When Fe2Ni9Ag (No. 123) is calculated with r²SCAN, the heat of formation is 0.0 eV per atom.

We ran r2SCAN + SOC on MoFe2GaN (P4/mmm) and found that its orbital moment of Mo for c-axis magnetisation is -0.015 μ_B, its orbital moment of Ga for c-axis magnetisation is 0.000 μ_B, its Mo orbital magnetic moment (spin quantization axis along a) is -0.012 μ_B and its Fe orbital magnetic moment (spin quantization axis along a) is 0.048 μ_B.

We ran r²SCAN on Y2HfZrN4 (No. 10) and found that its modulus of rigidity (G) is 160 GPa, its Young's modulus (Y) is 386 GPa, its transverse contraction ratio is 0.21, its D_calc is 8.03 g/cc, its hydrostatic bulk modulus is 220 GPa and its universal anisotropy factor A_U is 0.05.

When SrCu4Ag (No. 65) is calculated with r²SCAN, the ρλ product along the least favorable axis is 15.7 ×10⁻¹⁶ Ω m².

When ZnIn6Ga (No. 38) is calculated with r²SCAN, the interband contribution to ε_2 at 3 eV is 4.5 and the interband contribution to ε_2 at 5 eV is 0.98.

We ran r2SCAN+rVV10 on MgIn2GeN4 (No. 31) and found that its bulk modulus B_0 is 152 GPa.

We ran r²SCAN on double perovskite Ba2MgUO6 and found that its O vacancy formation energy E_vac at the surface is 3.08 eV.

When CrTi2S6 (No. 12) (at 300 kelvin) is calculated with r2SCAN+rVV10 (remark: metallic, and in good metals electrons carry most of the heat; the lattice part leaves out scattering by electrons, so may be too high), the intragranular κ_lat along the a axis (grain size 100 nm) is 3.8 W/(m·K), the intragrain lattice thermal conductivity along b for a grain size of 100 nm is 9.5 W/(m·K) and the c-axis lattice thermal conductivity of a single 100 nm grain is 3.1 W/(m·K).

When PbFeO(BO3) (No. 62) is calculated with vdW-DF3-opt2, the Fe spin moment is 3.38 μ_B.

We ran r2SCAN+rVV10 with HSE06 band edges on Sn on Bi's site in BiInTeS2 (P21/m) (remark: further charges may be stable) and found that its 300 K emission peak width (FWHM) for capture of a CBM electron by the 0 charge state is 0.30 eV.

We ran r²SCAN on Ru5Ir (No. 189) and found that its distance between nearest ruthenium atoms is 2.65 Å and its distance between the nearest ruthenium and iridium atoms is 2.66 Å.

When ScNi3Zn9 (C2/m) is calculated with r²SCAN, the CIE L* is 79, the redness (a*) is 2, the yellowness (b*) is 0.00 and the chroma C* is 2.

When Cs2Rb2TeHI (No. 44) is calculated with PBEsol+D3(BJ), the V/N is 39 Å3/atom.

When Cr at the Ga position (Cr(Ga)) in GaAlO3 (No. 155) is calculated with HSE (remark: further charges may be stable), the E_ZPL (electron capture, initial charge +1) is 4.66 eV, the Franck–Condon relaxation energy on electron trapping by the +1 charge state is 1.22 eV, the avg. phonon energy (e⁻ capture at q = +1) is 89 meV, the lower-bound Huang-Rhys factor for capture of an electron by the defect with charge +1 is 13.7, the classical ΔE_b for nonradiative electron capture at charge +1 is 2.43 eV and the PL peak position for radiative electron capture by the +1 charge state is 3.44 eV.

When CsNiPdF5 (Imma) is calculated with r2SCAN+U, the phonon free energy at 50 K is 45 meV/atom, the phonon free energy at 100 K is 41 meV/atom, the phonon free energy at 200 K is 24 meV/atom, the phonon free energy at 298 K is -2 meV/atom, the phonon free energy at 600 K is -122 meV/atom and the phonon free energy at 1000 K is -339 meV/atom.

When YMgNi4Sn2 (No. 166) is calculated with r²SCAN, the N(E_F) including spin-orbit coupling is 0.62 per eV per atom.

When LaCuZr2N4 (No. 63) is calculated with r²SCAN, the C44 is 119 GPa, the C55 is 95.6 GPa and the C66 is 91.6 GPa.

We ran PBEsol+DMFT on BaCoNiAs2 (No. 119) and found that its largest screened d-shell local moment in the paramagnetic phase is 0.459 μ_B, its largest unscreened (instantaneous) d-shell local moment is 1.496 μ_B and its quasiparticle mass enhancement is 1.475.

When a-SiSbTeSe (atomic ratio Si:Sb:Te:Se = 21:20:37:22) is calculated with r2SCAN+rVV10 (remark: a learned potential made the glass), the material density is 4.595 g/cc, the Young's modulus (Y) is 17.5 GPa, the mean coordination number ⟨r⟩ is 2.64, the average bond distance is 2.579 Å and the E_form is -0.108 eV per atom.

When Rb3Pm2AcTe6 (No. 12) is calculated with r2SCAN+rVV10, the distance between the nearest promethium and tellurium atoms is 3.18 Å, the distance between the nearest actinium and tellurium atoms is 3.31 Å and the distance between the nearest rubidium and tellurium atoms is 3.57 Å.

We ran r2SCAN+rVV10 on Y6SnTe2Se3 (No. 12) and found that its bulk modulus B_0 is 73 GPa.

We ran r2SCAN with HSE06 band edges on a S vacancy defect (Vac(S)) in Ag10Si3S11 (No. 2) (2i, frac. coords. 0.28 0.16 0.61, growth conditions minimizing the defect's E_form) (remark: further charges may be stable) and found that its formation energy (E_F = E_g/2) is 1.68 eV.

We ran r²SCAN on Mg3Ir (P63/mmc) and found that its modulus of rigidity (G) is 32.5 GPa, its Young's modulus (Y) is 86.2 GPa, its transverse contraction ratio is 0.33, its D_calc is 5.98 g/cc, its hydrostatic bulk modulus is 83.0 GPa and its universal anisotropy factor A_U is 0.69.

When electron transport in BaGa2O3S (No. 44) is calculated with r2SCAN + SOC, the thermoelectric power (TEP) at 600 K with doping of 1e+18 per cubic centimetre is -454 μV K⁻¹, the thermoelectric power (TEP) at 600 K with doping of 1e+19 per cubic centimetre is -260 μV K⁻¹ and the thermoelectric power (TEP) at 600 K with doping of 1e+20 per cubic centimetre is -98 μV K⁻¹.

We ran r²SCAN on CaMgAu2Ga2 (No. 164) and found that its average net Bader charge per Ca atom is 1.45 e, its average net Bader charge per Mg atom is 1.62 e, its average net Bader charge per Au atom is -1.54 e and its average net Bader charge per Ga atom is 0.01 e.

We ran LDA on a neutral In vacancy defect (Vac(In)) in K3InBr4 (No. 139) (relative to the pure elements, supercell of 32 atoms) (remark: doubtful: it includes the strain energy of another functional's geometry) and found that its E_f is 1.0 eV.

We ran perturbation theory (r2SCAN) on ZnSnO2 (No. 12) and found that its high-frequency dielectric constant ε_∞ used in the AMSET calculation is 5.9.

When Cs4Bi2MnCl12 (No. 166) is calculated with HSE, the maximum magnitude of the atomic-sphere moment μ(Mn) is 4.46 μ_B.

When Gd4Al4O11 (P1) is calculated with r²SCAN, the net spin moment is 0.0 μB per atom.

We ran DD-RSH-CAM on Si at the Al position (Si(Al)) in CuPt-ordered Ga0.5Al0.5As and found that its transition level ε(+1/0) measured from the VBM is 1.91 eV and its transition level ε(+1/0) measured down from the CBM is 0.01 eV.

We ran r2SCAN and r2SCAN+U on BaNiTeO6 (No. 149) and found that its maximum Pockels coefficient r_max is 1.22 pm/V, its (n³r)_max is 13.0 pm/V and its maximum n³r/ε with ε along the applied field is 1.11 pm/V.

We ran HSE on AgHg2GaS4 (No. 121) ((001) biaxial strain, ε = +1%) and found that its V/N is 24 Å3/atom.